Simulation summary

Calculations on SeF (space group P1) with r²SCAN+rVV10 yield an elastic tensor component C44 of 4.6 GPa, an elastic tensor component C55 of 10.4 GPa, an elastic tensor component C66 of 9.7 GPa, an elastic tensor component C14 of 1.2 GPa, an elastic tensor component C15 of -2.2 GPa and an elastic tensor component C16 of -0.4 GPa.
With r²SCAN, we obtain for Zn₃Mg₃La (space group P6₃/m) an elastic tensor component C11 of 44.5 GPa, an elastic tensor component C12 of 41.1 GPa, an elastic tensor component C13 of 42.4 GPa, an elastic tensor component C33 of 84.0 GPa and an elastic tensor component C44 of 24.2 GPa.
With r²SCAN, we obtain for potassium silver trifluoride (KAgF₃) (space group Pnma) an elastic tensor component C11 of 66.2 GPa, an elastic tensor component C12 of 35.9 GPa, an elastic tensor component C13 of 44.5 GPa, an elastic tensor component C22 of 94.1 GPa, an elastic tensor component C23 of 36.6 GPa and an elastic tensor component C33 of 61.6 GPa.
With r²SCAN+rVV10, we obtain for Cr₃MnSe₈ (space group R3̄m) an elastic tensor component C11 of 96.7 GPa, an elastic tensor component C12 of 30.7 GPa, an elastic tensor component C13 of 25.5 GPa, an elastic tensor component C33 of 50.6 GPa, an elastic tensor component C44 of 6.0 GPa and an elastic tensor component C14 of -0.7 GPa.
With r²SCAN, we obtain for Y₃PN₅ (space group I4/mcm) an elastic tensor component C11 of 237 GPa, an elastic tensor component C12 of 125 GPa, an elastic tensor component C13 of 117 GPa, an elastic tensor component C33 of 323 GPa, an elastic tensor component C44 of 99.0 GPa and an elastic tensor component C66 of 72.7 GPa.
Calculations on VMn₂O₅ (space group C2/c) with r²SCAN+U yield an elastic tensor component C46 of -5.9 GPa.
Calculations on Al₅RuNi₄ (space group P4/mmm) with r²SCAN yield an elastic tensor component C11 of 260 GPa, an elastic tensor component C12 of 140 GPa, an elastic tensor component C13 of 146 GPa, an elastic tensor component C33 of 263 GPa, an elastic tensor component C44 of 128 GPa and an elastic tensor component C66 of 136 GPa.
With r²SCAN+U, we obtain for Cu₂Fe₃NbP₆O₂₄ (space group P1) an elastic tensor component C11 of 167 GPa, an elastic tensor component C12 of 114 GPa, an elastic tensor component C13 of 81.0 GPa, an elastic tensor component C22 of 202 GPa, an elastic tensor component C23 of 92.1 GPa and an elastic tensor component C33 of 182 GPa.
With r²SCAN, we obtain for WNi6Pd (space group P4/mmm) an elastic tensor component C11 of 316 GPa, an elastic tensor component C12 of 188 GPa, an elastic tensor component C13 of 183 GPa, an elastic tensor component C33 of 313 GPa, an elastic tensor component C44 of 126 GPa and an elastic tensor component C66 of 138 GPa.
With r²SCAN+rVV10, we obtain for Ba₂Sb₃ (space group P2₁/c) an elastic tensor component C44 of 15.2 GPa, an elastic tensor component C55 of 17.1 GPa, an elastic tensor component C66 of 20.4 GPa, an elastic tensor component C15 of 1.3 GPa, an elastic tensor component C25 of 0.6 GPa and an elastic tensor component C35 of -0.9 GPa.
Calculations on SrCaLaSbO6 (space group P-1) with r²SCAN yield an elastic tensor component C44 of 54.8 GPa, an elastic tensor component C55 of 51.0 GPa, an elastic tensor component C66 of 71.8 GPa, an elastic tensor component C14 of -4.7 GPa, an elastic tensor component C15 of 1.5 GPa and an elastic tensor component C16 of 5.0 GPa.
With r²SCAN+rVV10, we obtain for La₂PTe (space group R3̄m) an elastic tensor component C11 of 117 GPa, an elastic tensor component C12 of 35.3 GPa, an elastic tensor component C13 of 52.5 GPa, an elastic tensor component C33 of 104 GPa, an elastic tensor component C44 of 55.6 GPa and an elastic tensor component C14 of 22.7 GPa.
Calculations on defect chalcopyrite mercury indium selenide with r²SCAN+rVV10 and r²SCAN yield an elastic tensor component C11 of 44.8 GPa, an elastic tensor component C12 of 26.5 GPa, an elastic tensor component C13 of 28.8 GPa, an elastic tensor component C33 of 47.3 GPa, an elastic tensor component C44 of 23.5 GPa and an elastic tensor component C66 of 22.9 GPa.
With r²SCAN+rVV10, we obtain for PdC₁₀N₂H₁₀I₂ (space group C2/m) an elastic tensor component C46 of -4.0 GPa.
With r²SCAN, we obtain for NiY₄Se₃ (space group Cmmm) an elastic tensor component C11 of 127 GPa, an elastic tensor component C12 of 32.7 GPa, an elastic tensor component C13 of 60.9 GPa, an elastic tensor component C22 of 141 GPa, an elastic tensor component C23 of 34.8 GPa and an elastic tensor component C33 of 122 GPa.
Calculations on AlZn₅La₆ (space group Cmmm) with r²SCAN yield an elastic tensor component C44 of 36.3 GPa, an elastic tensor component C55 of 36.1 GPa and an elastic tensor component C66 of 13.9 GPa.